Calculated properties

When cubic calcium zirconium hexafluoride (space group Fm-3m) is calculated with full matrix elements in PBEsol, on HSE06's bands, the hole mobility μh (full matrix elements) is 0.5 cm² V⁻¹ s⁻¹.